high-temperature tetragonal niobium oxyphosphate by HSE06+BSE → binding energy of the first direct exciton 1.458 eV, E<sub>X</sub> (lowest bright state) 4.507 eV, refractive index at 589 nm including excitonic effects 1.983